Simulation summary

| crystal | space group | functional | result |
|---|---|---|---|
| PtAu2 | C2/m | EAM (force field) | unit cell volume 195.0 Å³; number of formula units Z 4; volume per atom 16.25 Å³ |
| C14H4S12 | P-1 | r2SCAN+D3(BJ) | unit cell volume 454.3 Å³; number of formula units Z 1; volume per atom 15.14 Å³ |
| NaRhCl6 (sodium rhodium chloride) | R-3 | DFT-r2SCAN | unit cell volume (hexagonal axes, 24 atoms) 557.3 Å³; volume per atom 23.22 Å³ |
| GeSi11 | P-4m2 | GFN1-xTB (tight binding) | unit cell volume 265.9 Å³; number of atoms in the cell 12; volume per atom 22.16 Å³ |
| TaCu | P-6m2 | DFT-PBEsol | unit cell volume (Z = 1) 30.10 Å³ |
| CsYCu2OI4 | Pmma | DFT-PBEsol | unit cell volume (Z = 8) 2204 Å³ |
| Mn4CP | I422 | MS-B86bl | unit cell volume 125.0 Å³; number of atoms in the cell 12 |
| Y5SbBi4 | I4/m | DFT-r2SCAN | unit cell volume 624.8 Å³; number of atoms in the cell 20 |
| TiMoSe4 (titanium molybdenum selenide) | Imma | DFT-r2SCAN | unit cell volume (Z = 4) 514.3 Å³ |
| Pd4Al3Ga | Im-3m | DFT-HSE06 | unit cell volume (16 atoms) 228.6 Å³ |
| Na3AsSe4 | P-421c | DFT-PBE | unit cell volume (Z = 2) 413.2 Å³; volume per atom 25.82 Å³ |
| Hg2SeTe | Pmc21 | Stillinger-Weber (force field) | unit cell volume 246.6 Å³; number of formula units Z 2 |
| LuIn3O6 (lutetium indium oxide) | Cm | MACE-MPA-0 (machine-learned potential) | unit cell volume (20 atoms) 275.6 Å³ |
| PbBi2S4 (lead bismuth sulfide) | R-3m | rVV10 | unit cell volume (hexagonal axes, Z = 3) 566.1 Å³ |
| VMo5B4 (vanadium molybdenum boride) | P4/m | DFT-r2SCAN | unit cell volume 110.8 Å³; number of atoms in the cell 10 |
| Pb2SeS | P-4m2 | DFT-PBEsol | unit cell volume 147.7 Å³; number of formula units Z 1 |